r2SCAN gives TiVSi$_2$C$_4$ (space group No. 156) (remark: without LO-TO splitting) a top zone-centre optical mode of 853 1/cm.

r²SCAN+rVV10 predicts that PtCsHCl$_6$ (space group No. 1) has an effective mass of electrons of 2.10 mₑ.

r2SCAN predicts that V$_2$CuAg$_2$BaO$_8$ (space group No. 2) has an energy above hull (E$_{hull}$) of 13 meV/atom, a cohesive energy per atom of 5.11 eV atom⁻¹ and a mass density of 5.62 g cm⁻³.

r2SCAN predicts that Al$_5$Pd$_4$Nb (space group No. 123) has a mean Bader atomic volume of niobium of 18.9 Å^3, a mean Bader atomic volume of palladium of 21.8 Å^3 and a mean Bader atomic volume of aluminum of 8.1 Å^3.